Mg₃ZnSeS₂Te [Fmm2] was studied in HSE06, where its energy relative to the Pmm2 order with 57% unlike pairs equals -10.51 meV/atom.